Calculated properties

CuPt-ordered Ga2PAs by WC => cell volume (hexagonal axes) 261.3 Å³, number of formula units Z 3, volume per atom 21.77 Å³
Sc2MoAl2Ga intermetallic (C2/m) by r²SCAN-L => cell volume (12 atoms) 212.3 Å³, volume per atom 17.69 Å³
indium gallium antimonide (InGaSb2) (P3m1) by SCAN => cell volume 127.0 Å³, number of formula units Z 1
Rh2CoNiAl4 (P4mm) by HSE06 => cell volume (8 atoms) 100.1 Å³